Calculated properties

crystal	space group	system	measured	theory	remark	result
InSe3	P1	I on Se's site, site 1a at 0.56 0.9 0.86, in the growth that favours it most	-	r2SCAN+rVV10 with HSE06 band edges	-	E_form at the VBM (q = +1) 1.03 eV; E_form at the VBM (q = 0) 2.12 eV; E_form at the VBM (q = -1) 2.84 eV
eskolaite (chromium sesquioxide)	-	-	ordered moment 2.8 μB (corundum, for Cr, neutron diffraction)	PBEsol	-	spin moment at the Cr site 2.11 Bohr magnetons
CaIn₄Rh	#51	-	-	r2SCAN	-	real relative permittivity (n² − k²) at 633 nm -5.3; dielectric loss factor ε″ at 633 nm wavelength 35
BF₁₅O₃Te₃	#176	biaxial ε_∥ = +3%, (0001) plane	-	rev-vdW-DF2	-	calculated energy gap 4.4 eV
amorphous (Hf₀.₅₂Ti₀.₂₆Zr₀.₂₂)O₂	-	-	-	r2SCAN+rVV10	a learned potential made the glass	density ρ 7.23 g/cm3
CaLa₅S₆	#12	-	-	r2SCAN+rVV10	-	electronic DOS at the Fermi energy 0.44 per eV per atom
BaHfSi3O9	P-6c2	-	-	r2SCAN	signs depend on the cell's orientation	SHG coefficient d22 0.43 pm/V
CsTl2OsCl8	P2/m	-	-	r2SCAN+rVV10 shifted to the HSE06 gap	-	refractive index in the long-wavelength limit 2.80; ε_∞ 7.84; 589 nm refractive index 1.82; zero-frequency electronic birefringence Δn(0) 0.921; birefringence at 589 nm 0.948; direct absorption edge (α = 1 μm⁻¹) 0.88 eV
Ba₄Sb₄Se₁₁	#58	-	-	r2SCAN+rVV10	-	m*_h,b 0.74 m0; hole effective mass along the a axis 0.98 m0; m_h* along c 3.0 m0
Ca3NiTiO6	R-3c	-	-	HSE06	-	magnitude of the largest Ni magnetic moment within atomic spheres 1.70 Bohr magnetons
Cu6ZnO8	Fm-3m	-	-	r2SCAN	-	interband contribution to ε_2 at 0.5 eV 19; interband contribution to ε_2 at 0.75 eV 12; interband contribution to ε_2 at 1 eV 6.7; interband contribution to ε_2 at 1.25 eV 3.8; interband contribution to ε_2 at 1.5 eV 6.3; interband contribution to ε_2 at 2 eV 5.6
Ba₄Nb₁.₂₅Ta₀.₇₅O₉	#176	random-alloy phase	-	r2SCAN	-	alloy mixing energy E_mix -0.2 meV/atom; interaction parameter of mixing Ω_mix -0.007 eV per shared site; density ρ 5.91 g/cm3; excess volume over the linear Vegard interpolation between end members -0.1 %
FeSc₃Si₃	#12	-	-	r2SCAN	-	Sc 3d projected DOS at the Fermi level (states/eV per Sc atom) 0.60; Fe 3d projected DOS at the Fermi level (states/eV per Fe atom) 0.74; Si 3p projected DOS at the Fermi level (states/eV per Si atom) 0.14
CuOPTh	#129	+2% equibiaxial strain in (110), other strain components zero	-	r2SCAN	-	mean NN distance 2.419 angstrom; minimum distance from P to its nearest neighbors 2.429 angstrom; maximum distance from P to its first-shell neighbors 2.429 angstrom
ordered Hf₀.₇₅Zr₀.₂₅O₂	#121	Nb substituting for Hf, 2a (0, 0, 0)	-	r2SCAN with HSE06 band edges	-	acceptor level (0/-) above E_v 4.44 eV; acceptor level (0/-) below E_c 1.71 eV
Ba₂S₆SnTi	#99	biaxial ε_∥ = -0.8%, (001) plane	-	PBEsol	-	DOS near E_F (about ±0.2 eV) 0.247 states/eV per atom
tellurium(IV) fluoride	#19	electrons as charge carriers	-	r2SCAN + spin-orbit coupling	-	thermoelectric power (TEP) at 600 K with doping of 1e+18 per cubic centimetre -722 μV/K; thermoelectric power (TEP) at 600 K with doping of 1e+19 per cubic centimetre -523 μV/K; thermoelectric power (TEP) at 600 K with doping of 1e+20 per cubic centimetre -328 μV/K; thermoelectric power (TEP) at 600 K with doping of 1e+21 per cubic centimetre -146 μV/K
Li6Zn3(BO3)4	P-1	-	-	r2SCAN	-	bulk modulus K 84 GPa
AuNNb₃	#63	-	-	r2SCAN	-	V/N 15 Å^3/atom
rhombohedral Al₂O₃ (011̄2) with a hexagonal CoSn (0001) overlayer	-	-	-	r2SCAN+rVV10	-	smallest cross-interface atomic separation 2.01 angstrom; interfacial dipole energy 0.743 eV
Ca3Mg2In	Cmmm	-	-	r2SCAN	-	V_zz(Mg) -0.39 ×10²¹ V/m²; magnesium electric field gradient (EFG) asymmetry parameter 0.43; absolute value of the nuclear quadrupole coupling constant of magnesium 1.90 MHz; highest nuclear quadrupole resonance frequency of magnesium 0.551 MHz; V_zz(In) 4.05 ×10²¹ V/m²; indium electric field gradient (EFG) asymmetry parameter 0.00
CaLu₂O₄	#227	-	CaLu2O4 (CaFe2O4 type, Pnma): density 8.09 g/cm³ (single crystal, X-ray diffraction)	r2SCAN	-	energy above hull (E_hull) 36 meV/atom; cohesive energy (E_coh) 6.80 eV/atom; density ρ 7.20 g/cm3
Ca₄Nb₂O₉	#14	Sm substituting for Ca, 4e site (0.29, 0.5, 0.77)	-	r2SCAN with HSE06 band edges	further charges may be stable	FWHM at 300 K of the luminescence from hole capture by a centre of charge 0 0.64 eV
NaOTl	#186	-	-	HSE06	-	calculated energy gap 1.7 eV